DFT-PBEsol gives TiNbRu2 (P4/mmm) a cell volume V (4 atoms) of 59.23 Å³.